DFT results

Ti<sub>2</sub>GeAsTe<sub>2</sub> (P-4m2), on the lattice of Ti2SiAsTe2; HSE06+D3(BJ); DOS within ~0.2 eV of E<sub>F</sub> 0.279 states/eV per atom
LuVO<sub>3</sub> perovskite; r2SCAN+U; linear strain along a (%) per 1% increase in volume 0.22; percentage b-axis strain at 1% volumetric strain 0.39; axial strain ε<sub>c</sub> (%) at a volume strain of 1% 0.39
Pb<sub>2</sub>MgPuO<sub>8</sub> (Cmmm); r2SCAN; hole effective mass along the a axis 2.9 mₑ; m<sub>h</sub>* along b 4.8 mₑ; hole eff. mass (c direction) 43 mₑ
La2Zn3InGa4 (P-4m2); r2SCAN; real part of the dielectric function at 633 nm 2.2; ε″(633 nm) 28
Ba<sub>2</sub>Ca<sub>4</sub>N (I4/mmm); r2SCAN; unscreened plasma frequency 1.33 eV; rms band velocity at the Fermi level 2.21 ×10⁵ m/s; ρ<sub>0λ</sub> product 64.8 ×10⁻¹⁶ Ω m²; minimum unscreened plasma frequency 0.38 eV; largest intraband plasma frequency 1.61 eV; figure of merit ρλ along the optimal transport axis 45.2 ×10⁻¹⁶ Ω m²
HoTa<sub>3</sub>O<sub>9</sub> (P2<sub>1</sub>/m); r2SCANh (remark: 4f levels left out); calculated energy gap 4.8 eV
ScZr<sub>3</sub>Ir<sub>4</sub> (Pmmm); r2SCAN; L* value 77; a* 1; color parameter b* 4; C* (CIELAB color) 4
AgCN<sub>4</sub>H<sub>4</sub> (P-1), Pt on the Ag site, 1 in 4; r2SCAN+D3(BJ); lattice parameter a 5.867 Å; cell length b 5.882 Å; length of lattice vector c 6.221 Å; average distance from the impurity site to the 2 nearest atoms 2.058 Å; relative change in volume per atom 0.916 %
Ca2InO3F (P4/nmm); HISS; conduction-band effective mass 0.42 mₑ
V<sub>2</sub>IrC (R3m); LDA (remark: doubtful: it includes the strain energy of another functional's geometry); E<sub>form</sub> -0.6 eV atom⁻¹
(110)-oriented Pd<sub>2</sub>RhTe<sub>4</sub> surface (C2/m), Te termination above Pd; r2SCAN; mean tensile surface stress (τ<sub>11</sub> + τ<sub>22</sub>)/2 0.9 N/m
Cu<sub>2</sub>AlBSe<sub>4</sub> (I-4); HSE06; E<sub>form</sub> -0.5 eV atom⁻¹
PuPdGa (P6<sub>3</sub>/mmc); r2SCAN; g(E<sub>F</sub>) 0.55 per eV per atom
HfSiSe (P4/nmm); r2SCAN; reflectance dip wavelength 630 nm; dip reflectance 32 %
strontium orthogermanate (Sr<sub>2</sub>GeO<sub>4</sub>) (Pna2<sub>1</sub>), C on the O site, site 4a at 0.14 0.33 0.61; HSE06; (4+/3+) CTL above the VBM 2.45 eV; (4+/3+) CTL below the CBM 3.02 eV; (-/2-) CTL above the VBM 3.98 eV; (-/2-) CTL below the CBM 1.49 eV
Li6Mg3Zn (P21/m); r2SCAN; L* value 90; a* -4; color parameter b* -2; C* (CIELAB color) 4
MgNb<sub>15</sub>C<sub>8</sub> (Cm), no spin; r2SCAN; rigidity modulus 75.6 GPa; Young's modulus of elasticity 203 GPa
Sr<sub>2</sub>Zn<sub>2</sub>As<sub>3</sub> (C2/m); HSE06; calculated direct gap E<sub>g</sub>^dir 0.72 eV; calculated band-gap energy (incl. SOC) 0.66 eV
hexagonal WC (P-6m2); optB88-vdW; bulk modulus B<sub>0</sub> 383 GPa [expt.: bulk modulus 384 GPa (WC type)]
V<sub>2</sub>MoNi (P4/mmm); LDA; calculated energy gap 0.0 eV
strontium tetraborate (SrB<sub>4</sub>O<sub>7</sub>) (Pmn2<sub>1</sub>); r2SCAN shifted to the HSE06 gap; refractive index n<sub>a</sub> at 589 nm 1.72; RI at 589 nm (along b) 1.71; refractive index for 589 nm light polarised parallel to the c-axis 1.72 [expt.: refractive index 1.734 (at 589 nm, least principal value), refractive index 1.7353 (at 589 nm, middle principal value)]
MgPd on ZnO(000-1); r2SCAN with HSE06 band edges (remark: this method failed its lab check); n-SBH 0.03 eV; p-SBH 2.47 eV
CaMn<sub>8</sub>S<sub>16</sub> (P-3m1), at 300 K; r2SCAN+rVV10; median speed of heat-carrying phonons along the lowest-κ direction 1.8 km s⁻¹; median lifetime of heat-carrying phonons along the direction of lowest thermal conductivity 25 ps
HfTi<sub>2</sub>Ni<sub>2</sub>Pd<sub>2</sub>As<sub>4</sub> (Pm), electron carriers; HSE06 + SOC; 900 K Seebeck coefficient when doped to 1e+18 carriers per cubic centimeter -2 uV/K; 900 K Seebeck coefficient when doped to 1e+19 carriers per cubic centimeter -3 uV/K; 900 K Seebeck coefficient when doped to 1e+20 carriers per cubic centimeter -11 uV/K; 900 K Seebeck coefficient when doped to 1e+21 carriers per cubic centimeter -55 uV/K
CrZn<sub>5</sub> (Cmmm); r2SCAN; Cr 3d orbital occupancy per atom 5.4; occupied Cr 3d band center relative to the Fermi level -2.04 eV; Zn 3d orbital occupancy per atom 10; occupied Zn 3d band center relative to the Fermi level -7.81 eV
CaPt<sub>2</sub>GaGe (P4/nmm); r2SCAN; unscreened intraband plasma energy 4.93 eV; smallest principal Drude plasma energy ħω_p 3.66 eV; ħω of the lowest plasmon 14.50 eV; negative of the ratio of the real to the imaginary part of the permittivity at 633 nm 0.87; fraction of incident sunlight absorbed by an opaque specimen 34 %; visible light transmittance of a 10 nm film 40 %
TlCl2 (I41/a); HSE06; calculated direct gap E<sub>g</sub>^dir 3.09 eV; calculated band-gap energy (incl. SOC) 2.97 eV; calculated E<sub>g</sub>^dir (with SOC) 3.09 eV
Fr2PCl5 (I4mm); r2SCAN+rVV10 shifted to the HSE06 gap; n<sub>∞</sub> 1.83; optical permittivity ε<sub>opt</sub> 3.33; n(589 nm) 1.88; long-wavelength birefringence 0.169; birefringence value (Δn) at λ = 589 nm 0.209; ν<sub>d</sub> 20
VOF3 (P21/c); r2SCAN+rVV10; averaged V self-IFC 764 N/m; averaged O self-IFC 346 N/m; averaged F self-IFC 172 N/m
HgPdP<sub>2</sub>O<sub>7</sub> (C2/c); r2SCAN; Hg 5d orbital occupancy per atom 9.8; VBM-referenced center of mass of the occupied Hg 5d partial DOS -5.69 eV; Pd 4d orbital occupancy per atom 8.5; VBM-referenced center of mass of the occupied Pd 4d partial DOS -1.28 eV; P 3p orbital occupancy per atom 1.1; VBM-referenced center of mass of the occupied P 3p partial DOS -6.58 eV
MgBeSi<sub>2</sub>P<sub>4</sub> (I-4); r2SCAN; vibrational free energy F<sub>vib</sub> at T = 50 K 61 meV atom⁻¹; vibrational free energy F<sub>vib</sub> at T = 100 K 60 meV atom⁻¹; vibrational free energy F<sub>vib</sub> at T = 200 K 52 meV atom⁻¹; vibrational free energy F<sub>vib</sub> at T = 298 K 36 meV atom⁻¹; vibrational free energy F<sub>vib</sub> at T = 600 K -50 meV atom⁻¹; vibrational free energy F<sub>vib</sub> at T = 1000 K -220 meV atom⁻¹
1L α-In<sub>2</sub>Se<sub>3</sub> (tetrahedral In down)/Pt(110) interface; r2SCAN+rVV10 with HSE06 band edges (remark: the sheet didn't stay whole; this method failed a lab check: a barrier's change between two contacts, against spectra); n-SBH 0.114 eV; p-SBH 1.423 eV